Simulation summary

| Compound | Space group | Method | Remark | Result |
|---|---|---|---|---|
| Ti2AgAuZn4 | P4/mmm | MACE-MPA-0 (machine-learned potential) | - | volume of the unit cell (8 atoms) 129.0 Å³ |
| PuRhIn | P-62m | r2SCAN | not the ground state | unit cell volume 194.3 Å³; number of formula units Z 3; volume per atom 21.58 Å³ |
| Ni4Si3Ge | Pm | r2SCAN | - | conventional cell volume 97.98 Å³; number of formula units Z 1 |
| Mo4MnSi3 | I4/mcm | r2SCAN | - | cell volume 441.6 Å³; number of atoms in the cell 32 |
| BaTl2Se4 | Cccm | TM | - | volume of the unit cell 883.0 Å³; number of formula units Z 4; volume per atom 31.54 Å³ |
| Ta2Co | I4/mcm | EAM (force field) | - | volume of the conventional unit cell 188.8 Å³; number of formula units Z 4 |
| SrPbCrNbO6 | F-43m | PET-OMat-S (machine-learned potential) | - | unit cell volume 517.5 Å³; number of atoms in the cell 40 |
| rock-salt rubidium hydride | - | r2SCAN | - | volume of the unit cell (Z = 4) 216.4 Å³ |
| Sr3ZnO4 | Amm2 | HSE06 | doubtful: two programs disagree under PBEsol | cell volume (Z = 2) 313.1 Å³; volume per atom 19.57 Å³ |
| LaCu3 | Cmcm | r2SCAN | - | conventional cell volume (Z = 4) 283.0 Å³; volume per atom 17.69 Å³ |
| HfAl2 | Fd-3m | r2SCAN | - | cell volume 410.6 Å³; number of formula units Z 8; volume per atom 17.11 Å³ |
| SnGe3 | R-3m | GFN1-xTB (tight binding) | - | unit cell volume (hexagonal axes) 632.3 Å³; number of formula units Z 6; volume per atom 26.35 Å³ |